Computed values

- Sr6Si2ON (space group Fm-3m): r2SCAN+rVV10 reflectivity (450 nm) 31 %, reflectivity (550 nm) 28 %, reflectivity (633 nm) 24 %, reflectivity (650 nm) 23 %